Simulation summary

Hf2GaC (P6_3/mmc) by DFT (r2SCAN) → energy below which phonons contribute half of the electrical resistivity at 77 K 10 meV
IrSi(010) (Pnma) deposited on ZnSe(110) (F-43m) by r2SCAN+rVV10 → d_min (film–substrate) 2.43 angstrom, dipole potential step across the interface 0.32 eV
KNaCaY2ZrSb2SeCl2 (P4/nmm) by DFT (LDA) → atomic volume 25 Å3/atom
Sr2HgP2 (I4/mmm) by PBEsol+D3 → softest optical mode frequency at q = 0 (negative if unstable) 40.25 1/cm
cobalt gallate (Imma), at T = 300 K by r2SCAN+U → phonon thermal conductivity in the a direction inside one 100 nm grain 11 W/m-K, lattice contribution to the thermal conductivity along b within one grain of size 100 nm 12 W/m-K, intragranular κ_lat along the c axis (grain size 100 nm) 11 W/m-K
Ti4GaSn (P-6m2), ε_biax = -3% in the (11-20) plane by DFT (r2SCAN) → softest optical mode frequency at q = 0 (negative if unstable) 94.05 1/cm
CaCu6O8 (Fm-3m) by DFT (r2SCAN) (remark: the magnetic order is undecided) → largest site-resolved magnetic moment 0.46 Bohr magnetons, volume magnetization μ_0M 0.12 T, magnitude of the spin polarization at the Fermi level 42 %, energetic preference for ferromagnetism over the lowest-lying alternative ordering -10 meV per magnetic atom
a-Al–Hf–O (25 at.% Al, 12.5 at.% Hf and 62.5 at.% O), In at the Al position by hybrid DFT (HSE06) (remark: this method failed its lab check; a learned potential made the glass) → standard deviation of the (0/-1) charge transition level above the VBM across sites 0.48 eV, standard deviation of the (-1/-2) charge transition level above the VBM across sites 0.41 eV, standard deviation of the (0/-2) charge transition level above the VBM across sites 0.39 eV